CuMnBaSb₂ (I-4m2)
functional: PBE
total spin moment: 3.98 μB/formula unit